r2SCAN gives Cd₂Pb₃Sn₃S₈ (space group Pmm2, no. 25) a unit-cell volume (16 atoms) of 390.4 Å³.

PBEsol gives Al₂Mo (space group P4/mmm, no. 123) a unit cell volume (3 atoms) of 56.20 Å³.

SevenNet-0 (machine-learned potential) predicts that Ti3CoPd2Ge3 (space group Amm2) has a cell volume V of 273.1 Å³ and a number of atoms in the cell of 18.

PBEsol gives Au₂AsPS₈ (space group C2, no. 5) a unit-cell volume of 549.6 Å³ and a number of formula units Z of 2.

HSE06 gives chalcopyrite MgSiP2 (space group I-42d) a conventional cell volume of 332.8 Å³ and a number of atoms in the cell of 16.

PBEsol gives PdNi₂Sn₄ (space group R3̄m, no. 166) a cell volume (hexagonal axes) of 394.4 Å³ and a number of atoms in the cell of 21.

r2SCAN gives PdCu₂O₄ (space group I4₁/a, no. 88) a volume of the conventional unit cell (Z = 4) of 290.2 Å³ and a volume per atom of 10.36 Å³.

r2SCAN gives Zr₂Ga (space group I4/mcm, no. 140) a volume of the conventional unit cell of 244.1 Å³ and a number of atoms in the cell of 12.

r2SCAN predicts that Ga₂GeTe₄ (space group I4̄m2, no. 119) has a volume of the conventional unit cell (14 atoms) of 384.2 Å³.

HSE06 predicts that Rb₂InBiBr₆ (space group R3, no. 146) has a conventional cell volume (hexagonal axes) of 1242 Å³ and a number of atoms in the cell of 30.

MACE-MPA-0 (machine-learned potential) gives MoPd8 (space group I4/mmm) a unit-cell volume (18 atoms) of 276.5 Å³.

PBEsol predicts that CeNi (space group R3̄m, no. 166) has a volume of the conventional unit cell (hexagonal axes) of 102.9 Å³ and a number of atoms in the cell of 6.

PBE gives rock-salt ZrN (space group Fm-3m) a cell volume V (8 atoms) of 97.07 Å³.

PET-MAD-S 1.6 (machine-learned potential) predicts that NbMo3C2N2 (space group P3m1) has a cell volume (Z = 1) of 83.89 Å³ and a volume per atom of 10.49 Å³.

r2SCAN+rVV10 gives SrAu (space group Cmcm, no. 63) a cell volume of 230.7 Å³, a number of formula units Z of 4 and a volume per atom of 28.84 Å³.

AM05 gives HAlO₂ (space group R3m, no. 160) a volume of the unit cell (hexagonal axes) of 93.21 Å³ and a number of formula units Z of 3.

r2SCAN predicts that Cs₃SbO₄ (space group I4̄3m, no. 217) has a unit cell volume of 412.8 Å³ and a number of formula units Z of 2.

r2SCAN+rVV10 gives tetragonal chalcocite (Cu₂S) a unit cell volume of 172.2 Å³ and a number of atoms in the cell of 12.

PBEsol gives CaAgGe (space group P6̄2m, no. 189) a unit cell volume of 186.7 Å³, a number of formula units Z of 3 and a volume per atom of 20.74 Å³.

r2SCAN+rVV10 gives LiAgCdAl2S5 (space group C222) a volume of the conventional unit cell (Z = 4) of 847.6 Å³ and a volume per atom of 21.19 Å³.

r2SCAN+rVV10 gives CdIn₂Te₃ (space group P3m1, no. 156) a cell volume of 211.1 Å³, a number of formula units Z of 1 and a volume per atom of 35.18 Å³.

PET-MAD-S 1.6 (machine-learned potential) gives TaNbMo2 (space group P2/m) a unit-cell volume (4 atoms) of 67.09 Å³.

BEEF-vdW gives LaCoGe₆ (space group P4/mmm, no. 123) a cell volume V (Z = 1) of 160.5 Å³.

PET-OMat-S (machine-learned potential) predicts that GaAl₃As₄ (space group P3m1, no. 156) has a unit cell volume (8 atoms) of 188.9 Å³.